First-principles data

formula; symmetry; method; lowest photon energy with direct absorption coefficient α_dir ≥ 1 μm⁻¹ [eV]; computed E_onset − E_g [eV]; lowest photon energy with direct absorption coefficient α_dir ≥ 10 μm⁻¹ [eV]; direct contribution to the absorption coefficient at 589 nm [per μm]; photovoltaic efficiency limit of a 0.5 μm film from direct optical transitions [%]
Ba3Lu2O5Te; P4/mmm; r2SCAN shifted to the HSE06 gap; 3.49; 0.48; 4.41; 0.00; 2.0
NaLi2ScBr6; C2; r2SCAN+rVV10 shifted to the HSE06 gap; 4.73; 0.13; 4.82; 0.00; 0.0
CsLiSO4; P21/c; r2SCAN shifted to the HSE06 gap; 8.36; 1.10; 8.69; 0.00; 0.0
LiMg4V3O12; I-42d; r2SCAN shifted to the HSE06 gap; 4.98; 0.05; 5.12; 0.00; 0.0